{"compound": "orthorhombic Cs3Pb2Br3Cl4", "space_group": "Immm", "method": "r2SCAN+rVV10", "unit cell volume [Å³]": 948.7, "number of formula units Z": 2}
{"compound": "cubic MoV", "space_group": "Pm-3m", "method": "PBEsol", "unit cell volume (2 atoms) [Å³]": 28.04}
{"compound": "tetragonal NbW4Mo5", "space_group": "P4/mmm", "method": "PBEsol", "unit cell volume (Z = 1) [Å³]": 156.7, "volume per atom [Å³]": 15.67}
{"compound": "orthorhombic Y2AlSi", "space_group": "Amm2", "method": "WC", "unit cell volume [Å³]": 182.5, "number of formula units Z": 2}
{"compound": "tetragonal CrMn2SnN", "space_group": "P4/mmm", "method": "r2SCAN", "unit cell volume (5 atoms) [Å³]": 69.45}
{"compound": "tetragonal Ca2PtNiGe2", "space_group": "P-4m2", "method": "r2SCAN", "unit cell volume (6 atoms) [Å³]": 120.8}
{"compound": "tetragonal MgCu2I4", "space_group": "I-42m", "method": "GFN1-xTB (tight binding)", "unit cell volume [Å³]": 462.1, "number of formula units Z": 2, "volume per atom [Å³]": 33.00}
{"compound": "cubic BaSrZnMoO6", "space_group": "F-43m", "method": "r2SCAN", "unit cell volume (40 atoms) [Å³]": 516.4}
{"compound": "monoclinic W4MoO12", "space_group": "C2/m", "method": "r2SCAN", "unit cell volume [Å³]": 396.4, "number of atoms in the cell": 34}
{"compound": "GaAl2P3", "space_group": "P3m1", "method": "PET-OMAD-S (machine-learned potential)", "unit cell volume (6 atoms) [Å³]": 122.1}
{"compound": "Na2CuSbS4", "space_group": "Pmm2", "method": "r2SCAN", "unit cell volume [Å³]": 199.7, "number of formula units Z": 1}
{"compound": "wurtzite-stannite Cu2CdGeS4", "method": "r2SCANh", "unit cell volume (16 atoms) [Å³]": 316.5}
{"compound": "Fe4BiSb12", "space_group": "Im-3", "method": "r2SCAN", "unit cell volume (34 atoms) [Å³]": 800.7}
{"compound": "hexagonal Ti2Sn", "space_group": "P6_3/mmc", "method": "r2SCAN", "unit cell volume (Z = 2) [Å³]": 109.2}
{"compound": "tetragonal BeHgSn2As4", "space_group": "I-42m", "method": "HSE06", "unit cell volume (Z = 2) [Å³]": 398.9, "volume per atom [Å³]": 24.93}
{"compound": "2H-AlN", "method": "PBEsol", "unit cell volume (4 atoms) [Å³]": 42.14}